DFT results

crystal & space group & system & theory & remark & result \\
\hline
orthorhombic Ba2RhAs & Amm2 & - & r²SCAN+rVV10 & - & real dielectric function ε1(633 nm) 6.0; imaginary relative permittivity (2nk) at 633 nm 16 \\
tetragonal La2Au3Sn6 & I4mm & - & DFT-r2SCAN & - & nearest-neighbour bond length d(Au–Sn) 2.63 Å; nearest-neighbour Sn–Sn distance 2.89 Å; nearest-neighbour bond length d(La–Sn) 3.35 Å \\
W2N & P63/mmc & (10-10) surface & DFT-r2SCAN & - & vacuum work function 4.88 eV \\
Ba5Ga2Sb & I4/mcm & - & DFT-r2SCAN & - & total spin magnetic moment with spin-orbit coupling 2.41 μB per formula unit \\
tetragonal RuPt & P4/mmm & - & vdW-DF-cx & - & lowest Γ-point phonon frequency excluding acoustic modes (imaginary reported as negative) 158.4 cm-1 \\
Ni2MnAl & I4/mmm & - & DFT-r2SCAN & - & plasma energy ħω_p 6.80 eV; root-mean-square Fermi velocity 7.17 ×10⁵ m/s; ρ·λ 8.63 ×10⁻¹⁶ Ω m²; ωp,min 6.28 eV; ħω_p (max) 7.72 eV; product of bulk resistivity and mean free path (ρ0λ) along the optimal axis 5.84 ×10⁻¹⁶ Ω m² \\
CsN2F & C2/m & - & r²SCAN+rVV10 & - & heat of formation -1.41 eV atom⁻¹ \\
orthorhombic DySBr & Pmmn & - & r²SCAN+rVV10 & - & phonon cutoff frequency 346 cm-1; highest Γ-point LO phonon wavenumber 346 cm-1; ⟨ωph⟩ 151 cm-1; θD (from mean phonon frequency) 290 K; largest phonon DOS gap 0 cm-1; zero-point vibrational energy (ZPVE) 28.1 meV/atom \\
La3AgGa3 & C2/m & - & DFT-r2SCAN & - & stiffness matrix element C11 84.9 GPa; stiffness matrix element C12 41.0 GPa; stiffness matrix element C13 30.4 GPa; stiffness matrix element C22 107 GPa; stiffness matrix element C23 33.7 GPa; stiffness matrix element C33 85.9 GPa \\
wurtzite-stannite Cu2MgSiS4 & - & mobile electrons & r²SCAN + SOC & - & Seebeck coefficient at 900 K and a carrier concentration of 1e+18 cm⁻³ -660 μV/K; Seebeck coefficient at 900 K and a carrier concentration of 1e+19 cm⁻³ -465 μV/K; Seebeck coefficient at 900 K and a carrier concentration of 1e+20 cm⁻³ -286 μV/K; Seebeck coefficient at 900 K and a carrier concentration of 1e+21 cm⁻³ -133 μV/K \\
hexagonal Zr6CuSb2 & P-62m & - & DFT-r2SCAN & - & number of 4d electrons per zirconium atom in filled states 3.2; EF-referenced center of mass of the occupied Zr 4d partial DOS -1.55 eV; number of 3d electrons per copper atom in filled states 9.5; EF-referenced center of mass of the occupied Cu 3d partial DOS -3.69 eV; number of 5s electrons per antimony atom in filled states 1.5; EF-referenced center of mass of the occupied Sb 5s partial DOS -10.16 eV \\
tetragonal TiCrAl6 & P4/mmm & - & DFT-r2SCAN & - & volume dependence of the magnetic moment, ∂ln m/∂ln V 1.41; K 110 GPa \\
orthorhombic Ba2PdZrSe5 & Cmc21 & - & r²SCAN+rVV10 & - & EFG Vzz (Zr) -4.97 ×10²¹ V/m²; Zr quadrupolar asymmetry parameter ηQ 0.49; Zr quadrupolar coupling constant CQ (absolute value) 21.2 MHz; highest ν_NQR(Zr) 6.09 MHz \\
La0.7Al0.15Zr0.1Hf0.05Ox glass & - & - & r²SCAN+rVV10 & a learned potential made the glass & isochoric specific heat capacity from harmonic phonons at 500 K 0.408 J g⁻¹ K⁻¹; isochoric specific heat capacity from harmonic phonons at 600 K 0.418 J g⁻¹ K⁻¹ \\
trigonal Sr2OsO6 & P-3 & - & DFT-PBEsol & - & lowest Γ-point phonon frequency excluding acoustic modes (imaginary reported as negative) 102.4 cm-1 \\
orthorhombic BaSn & Cmcm & - & PBEsol + SOC & - & λ 0.19; relative contribution of the three lowest phonon branches to λ 33 %; superconducting transition temperature 0.00 K; superconducting critical temperature Tc (anisotropic calculation) 0.00 K; Sommerfeld constant γ including the electron-phonon factor (1 + λ) 1.9 mJ/(K² mol of formula units); Fermi-level density of states g(EF) summed over spin 0.34 per eV per atom \\